At the r2SCAN+rVV10 with HSE06 band edges level, orthorhombic perovskite-structured yttrium orthoaluminate (100) covered by CuZn (110) shows an electron barrier of 3.19 eV.
At the r2SCAN+rVV10 with HSE06 band edges level, Fm-3m Ca(100) on Fm-3m MgO(100) (remark: this method failed a lab check: a barrier's change between two metals on one substrate) shows an electron barrier of 2.14 eV and a hole barrier of 4.55 eV.
According to r2SCAN+rVV10 with HSE06 band edges, dimolybdenum carbide (111) [Pbcn] on a disilicon dinitride oxide (110) [Cmc2_1] substrate, fit 2 (remark: this method failed a lab check: a barrier's change between two metals on one substrate) has an electron barrier of 3.67 eV and a hole barrier of 2.98 eV.
At the r2SCAN+rVV10 with HSE06 band edges level, titanium nitride (100) [Fm-3m] on a lithium telluride (110) [Fm-3m] substrate (remark: this method failed a lab check: a barrier's change between two metals on one substrate) shows an electron barrier of 0.818 eV and a hole barrier of 2.10 eV.
At the r2SCAN+rVV10 with HSE06 band edges level, rhodium (100) [Fm-3m] on a SrZnF4 (001) [I4_1/a] substrate (remark: this method failed a lab check: a barrier's change between two metals on one substrate) shows an electron barrier of 1.91 eV and a hole barrier of 5.75 eV.
At the r2SCAN+rVV10 with HSE06 band edges level, platinum (111) [Fm-3m] on a cadmium tin phosphide (110) [I-42d] substrate (remark: this method failed a lab check: a barrier's change between two metals on one substrate) shows an electron barrier of 0.245 eV and a hole barrier of 0.954 eV.
At the r2SCAN+rVV10 with HSE06 band edges level, molybdenum (100)/monolayer WSSe (S side down) (remark: this method failed a lab check: a barrier's change between two contacts, against spectra) shows an electron barrier of 0.535 eV and a hole barrier of 1.395 eV.
According to r2SCAN+rVV10 with HSE06 band edges, Co2AlSi2 (0001) [P-3m1] on a sodium sulfide (111) [Fm-3m] substrate (remark: this method failed a lab check: a barrier's change between two metals on one substrate) has an electron barrier of 2.61 eV and a hole barrier of 0.975 eV.
At the r2SCAN with HSE06 band edges level, a film of ZrZn on aluminum nitride (000-1) (remark: this method failed its lab check) shows an electron barrier of 1.73 eV and a hole barrier of 3.88 eV.
According to r2SCAN+rVV10 with HSE06 band edges, R-3m PtCoO2(0001) on P-6m2 GaSe(0001) (remark: this method failed a lab check: a barrier's change between two metals on one substrate) has an electron barrier of 0.84 eV and a hole barrier of 0.94 eV.
At the r2SCAN+rVV10 with HSE06 band edges level, ZrMo2 (100) [Fd-3m] on a Cu3VS4 (100) [P-43m] substrate (remark: this method failed a lab check: a barrier's change between two metals on one substrate) shows an electron barrier of 0.651 eV and a hole barrier of 1.35 eV.
According to r2SCAN+rVV10 with HSE06 band edges, titanium silicon carbide (0001) [P6_3/mmc] on a lanthanum niobate (110) [C2/c] substrate (remark: this method failed a lab check: a barrier's change between two metals on one substrate) has an electron barrier of 0.70 eV and a hole barrier of 4.56 eV.
At the r2SCAN+rVV10 with HSE06 band edges level, monolayer GaTe on Zn(0001) (remark: this method failed a lab check: a barrier's change between two contacts, against spectra) shows an electron barrier of 0.683 eV and a hole barrier of 1.44 eV.
According to r2SCAN+rVV10 with HSE06 band edges, alumina (01−12) (corundum type) covered by iron (110) has an electron barrier of 3.89 eV.
At the DFT-HSE06 level, the interface of NiSi(100) on Si(111) (remark: an idealized interface; the same calculation in r2SCAN failed its lab check) shows an electron barrier of 0.46 eV and a hole barrier of 0.69 eV.
At the r2SCAN with hybrid band edges level, the a-MgO/gallium arsenide interface (remark: a learned potential made the glass; this method failed its lab check) shows an electron barrier of 1.651 eV and a hole barrier of 2.778 eV. In the lab, the interface of GaAs with MgO shows a conduction band offset of 2.2 eV (MgO's edge is the higher, n-type GaAs) and a valence band offset of 4.2 eV (GaAs's edge is the higher, n-type GaAs).
At the r2SCAN+rVV10 with HSE06 band edges level, P-6m2 TaN(10-11) on R-3m NaTmS2(10-14) (remark: this method failed a lab check: a barrier's change between two metals on one substrate; 4f levels left out) shows an electron barrier of 0.407 eV and a hole barrier of 2.76 eV.
At the r2SCAN+rVV10 with HSE06 band edges level, thorium (110) [Fm-3m] on a zinc ferrite (110) [Fd-3m] substrate (remark: this method failed a lab check: a barrier's change between two metals on one substrate) shows an electron barrier of 1.02 eV and a hole barrier of 1.87 eV.
At the r2SCAN with HSE06 band edges level, a film of Pt3Zn on 4H-SiC (000-1) (remark: this method failed its lab check) shows an electron barrier of 1.02 eV and a hole barrier of 2.11 eV.
According to r2SCAN+rVV10 with HSE06 band edges, tantalum carbide (100)/monolayer indium monoselenide (remark: this method failed a lab check: a barrier's change between two contacts, against spectra) has an electron barrier of 0.004 eV and a hole barrier of 2.408 eV.
At the r2SCAN with HSE06 band edges level, YCu5 on 6H-SiC(000-1) (remark: this method failed its lab check) shows an electron barrier of 1.92 eV and a hole barrier of 0.99 eV.
At the r2SCAN+rVV10 with HSE06 band edges level, lanthanum (0001) [P6_3/mmc] on a lithium antimonide (110) [Fm-3m] substrate (remark: this method failed a lab check: a barrier's change between two metals on one substrate) shows an electron barrier of 0.206 eV and a hole barrier of 0.822 eV.
According to r2SCAN+rVV10 with HSE06 band edges, thallium (0001)/monolayer palladium disulfide (remark: this method failed a lab check: a barrier's change between two contacts, against spectra) has an electron barrier of 0.442 eV and a hole barrier of 1.795 eV.
At the r2SCAN with hybrid band edges level, the a-Hf0.9Ca0.1O1.9/InAlAs2 interface (remark: a learned potential made the glass; this method failed its lab check) shows an electron barrier of 2.004 eV and a hole barrier of 2.871 eV.
According to r2SCAN with HSE06 band edges, Ca on InGaAs2(110) (remark: this method failed a lab check: a barrier's change between two contacts on one III–V crystal; this method failed a lab check: a barrier's change between two nitrides or other such compounds on Si or Ge) has an electron barrier of -0.38 eV and a hole barrier of 0.90 eV.
At the r2SCAN with HSE06 band edges level, a film of titanium monosilicide on silicon (001), with Sc segregation (remark: this method failed its lab check) shows an electron barrier of 0.37 eV and a hole barrier of 0.75 eV.
At the r2SCAN with HSE06 band edges level, a film of vanadium on cadmium telluride (001) (remark: this method failed a lab check: a barrier's change between two contacts on one III–V crystal; this method failed a lab check: a barrier's change between two nitrides or other such compounds on Si or Ge) shows an electron barrier of 0.31 eV and a hole barrier of 0.93 eV. When V on CdTe is measured, the Schottky barrier for holes is 1.07 eV.
According to r2SCAN+rVV10 with HSE06 band edges, orthorhombic perovskite-structured strontium hafnate (001) covered by hafnium (0001) has an electron barrier of 1.05 eV.
At the r2SCAN+rVV10 with HSE06 band edges level, hafnium diboride (10-11) [P6/mmm] on a barium hydride iodide (001) [P4/nmm] substrate (remark: this method failed a lab check: a barrier's change between two metals on one substrate) shows an electron barrier of 1.34 eV and a hole barrier of 2.15 eV.
According to r2SCAN+rVV10 with HSE06 band edges, LaCuO3 (01-12) [R-3c] on a magnesium antimonide (0001) [P-3m1] substrate (remark: this method failed a lab check: a barrier's change between two metals on one substrate) has an electron barrier of 0.67 eV and a hole barrier of -0.16 eV.
At the r2SCAN+rVV10 with HSE06 band edges level, titanium aluminide (101) [P4/mmm] on a thorium disulfide (001) [Pnma] substrate, fit 2 (remark: this method failed a lab check: a barrier's change between two metals on one substrate) shows an electron barrier of -0.144 eV and a hole barrier of 1.79 eV.
According to r2SCAN with HSE06 band edges, a film of La3In on Ga2AsSb (110) (remark: this method failed its lab check) has an electron barrier of -0.10 eV and a hole barrier of 0.51 eV.